Calculations on holes in rhombohedral AuRhS<sub>2</sub> (gold rhodium sulfide) (R-3m) with HSE06 with spin–orbit coupling yield a thermopower at 900 K for a doping level of 1e+18 cm⁻³ of 739 μV K⁻¹, a thermopower at 900 K for a doping level of 1e+19 cm⁻³ of 542 μV K⁻¹, a thermopower at 900 K for a doping level of 1e+20 cm⁻³ of 345 μV K⁻¹ and a thermopower at 900 K for a doping level of 1e+21 cm⁻³ of 160 μV K⁻¹.

Calculations on tetragonal intermetallic VPd<sub>3</sub> (I4/mmm) with r²SCAN yield a mean Bader charge on vanadium atoms of 1.26 e and a mean Bader charge on palladium atoms of -0.42 e.